Simulation summary

formula, space group, method, computed VBM–CBM gap [eV]
Mg2La3Sn, Cmmm, HSE06 hybrid DFT, 0.0